Calculated properties

## W4Se3Te5 [P3m1], I(Te) (site 3 of 5), 1 in 15
hybrid DFT (HSE06) results
remark: doubtful: it includes the strain energy of another functional's geometry
ΔE_sub: 1.75 eV

## SrPt2GaSn [P21/m]
DFT (r2SCAN) results
DOS at E_F: 0.55 per eV per atom